Computed values

C$_{6}$H$_{4}$BrHgNO$_{2}$ (No. 15) by r2SCAN+rVV10 shifted to the HSE06 gap → refractive index extrapolated to infinite wavelength 1.88, electronic contribution to the dielectric constant 3.53, n at 589 nm 1.93, long-wavelength birefringence 0.159, Δn(589 nm) 0.173, ν$_{d}$ 23